DFT results

crystal; symmetry; functional; remark; result
tetragonal Ag7Tc2Ti3; P4/mmm; GGA-PBEsol; -; unit cell volume (12 atoms) 192.6 Å³
monoclinic Ni3Se4; -; GGA-PBEsol; -; "volume of the unit cell 223.7 Å³; number of atoms in the cell 14"
tetragonal Bi4MnRuBa2; I-4m2; GGA-PBE; doubtful; unit cell volume (Z = 2) 499.3 Å³
BaAlSnH; P3m1; HSE; -; "unit cell volume 97.23 Å³; number of atoms in the cell 4; volume per atom 24.31 Å³"
orthorhombic HgAg2GeS2Se2; Fmm2; HSE; -; "volume of the conventional unit cell 799.9 Å³; number of atoms in the cell 32"
hexagonal Mn2TiSiC2; P6_3/mmc; r²SCAN; -; "unit cell volume 125.6 Å³; number of atoms in the cell 12"
B1 PbS; -; WC; -; unit cell volume (8 atoms) 205.5 Å³
tetragonal IrMoV2; P4/mmm; HSE; -; "cell volume V 54.97 Å³; number of formula units Z 1"
Rb3SF; Pm-3m; LDA; -; "cell volume V 134.0 Å³; number of atoms in the cell 5; volume per atom 26.80 Å³"
Pt2AgGa; P4/mmm; r²SCAN; -; "unit cell volume 61.69 Å³; number of atoms in the cell 4; volume per atom 15.42 Å³"
tetragonal RuThP; I4_1md; r²SCAN; -; "cell volume V 237.8 Å³; number of formula units Z 4"
monoclinic Ga3In5N8; C2/m; HSE12; -; unit cell volume (32 atoms) 358.9 Å³
Ba2AlAu; Amm2; HSE; -; "unit cell volume 289.4 Å³; number of atoms in the cell 8; volume per atom 36.17 Å³"
CuAu-ordered InGaSb2; P-4m2; LDA; -; "cell volume V 122.8 Å³; number of formula units Z 1"
cubic Cu3La3Sb4; I-43d; MS-PBEl; -; "unit cell volume 945.3 Å³; number of formula units Z 4"
tetragonal Ru3Hf5; P4/mmm; HSE; -; "volume of the unit cell (Z = 1) 144.5 Å³; volume per atom 18.07 Å³"